According to HSE06 hybrid DFT, the (001) surface plane of La2Zn2SbAsO2 (P4mm) (top layer half a plane of Sb, then 2 Zn, from the bulk band edges) has a surface ionization energy of 5.2 eV.